Simulation summary

Cu3 Ni2 Pd3 in No. 71; r2SCAN+SOC; spin-only saturation magnetization μ₀M_s: 0.24 T
Rh2 Sn1 in No. 62; r2SCAN+SOC; spin-only saturation magnetization μ₀M_s: 0.08 T